TbVO4 (I41/amd) | vdW-DF-cx | conventional cell volume 321.1 Å³ | number of formula units Z 4
As7 Ce2 Cu9 Mn3 (No. 174) | DFT (r2SCAN) | cell volume V (21 atoms) 339.1 Å³ | volume per atom 16.15 Å³
CsAlTe2 (C2/c) | hybrid DFT (HSE06) | volume of the conventional unit cell (Z = 4) 686.3 Å³ | volume per atom 42.89 Å³
Ag2 Cl6 Sn1 (No. 225) | SevenNet-0 (machine-learned potential) | conventional cell volume (36 atoms) 951.3 Å³